Simulation summary

Task: estimate the r2SCAN result for Mg₄Ca₅Ba (space group P4/mmm) (remark: metallic, and in good metals electrons carry most of the heat).
Answer: bulk over shear modulus 1.57, longitudinal sound speed 4.38 km/s, transverse sound speed 2.57 km/s, mean sound speed 2.85 km/s, Debye temperature 258 K and minimum lattice thermal conductivity 0.49 W/(m K)

Task: estimate the r2SCAN+rVV10 with HSE06 band edges result for the rhombohedral BaTiO₃(112̄0)/La₂Si₂O₇(011) heterointerface.
Answer: conduction offset (film less substrate) -3.79 eV

Task: estimate the HSE06 result for AlNiS₂ (space group I2₁2₁2₁).
Answer: electronic permittivity 6.37, refractive index 2.52, birefringence 0.023, reflectance below the gap 0.187 and electronic polarisability 10.9 Å³ per formula unit

Q: What does r2SCAN+rVV10 give for a Cd₂HgMgSe₄(001) slab (space group I4̄2m)?
A: The surface energy is 0.59 J/m2.

Task: estimate the r2SCAN result for Mg₆Ba (space group Pnma).
Answer: energy of formation -0.05 eV/atom

Q: What does r2SCAN give for La3NiGa3 (space group C2/m) (remark: elastically unstable)?
A: The elastic constant (C46) is 12.6 GPa.

Task: estimate the r2SCAN result for Au4SnSb (space group P1).
Answer: unscreened plasma energy of free electrons 5.64 eV, least unscreened plasma energy over polarisations 5.39 eV, lowest plasmon 10.80 eV, plasmonic quality −ε1/ε2 at 633 nm 0.57, sunlight absorbed by an opaque piece 29 % and daylight through a 10 nm film 20 %

Task: estimate the vdW-DF2 result for ZnPdSb₂ (space group P3̄m1).
Answer: density of states within about 0.2 eV of the Fermi level 0.461 states/eV per atom and mean Fermi velocity 5.764 10⁵ m/s